Calculations on hexagonal BaCoN (space group #194) with DFT-r2SCAN yield a FM stabilisation energy against the most favourable competing order of -336 meV per magnetic atom.
Calculations on monoclinic Na$_2$OsTaO$_6$ (space group #14) with DFT-r2SCAN yield a FM stabilisation energy against the most favourable competing order of -273 meV per magnetic atom.
With DFT-r2SCAN, we obtain for tetragonal BaAc$_2$P$_2$ (space group #129) a FM stabilisation energy against the most favourable competing order of 113 meV per magnetic atom.
Calculations on orthorhombic RbFeSiO$_4$ (space group #33) with r2SCAN+U yield a FM stabilisation energy against the most favourable competing order of -11 meV per magnetic atom.
With r2SCAN+rVV10, we obtain for rhombohedral CsTcCl$_6$ (space group #148) a FM stabilisation energy against the most favourable competing order of 33 meV per magnetic atom.
With DFT-r2SCAN, we obtain for orthorhombic Li$_5$Cr$_3$O$_8$ (space group #22) a FM stabilisation energy against the most favourable competing order of 21 meV per magnetic atom.
Calculations on MnNbSbO6 (space group P42nm) with r2SCAN+U yield a FM stabilisation energy against the most favourable competing order of -3 meV per magnetic atom.
With DFT-PBE, we obtain for trigonal Pu$_7$Mg$_5$B$_6$ (space group #157) a FM stabilisation energy against the most favourable competing order of -152 meV per magnetic atom.
With r2SCAN+rVV10, we obtain for monoclinic BiCr$_3$Se$_6$ (space group #12) a FM stabilisation energy against the most favourable competing order of 10 meV per magnetic atom.
Calculations on NaCuFe2S4 (space group Cm) with r2SCAN+rVV10 yield a FM stabilisation energy against the most favourable competing order of -441 meV per magnetic atom.
Calculations on rhombohedral ScZrF$_6$ (space group #166) with DFT-r2SCAN yield a FM stabilisation energy against the most favourable competing order of -1.2 meV per magnetic atom.
Calculations on orthorhombic Ca$_3$MnO$_4$ (space group #36) with r2SCAN+rVV10 yield a FM stabilisation energy against the most favourable competing order of -101 meV per magnetic atom.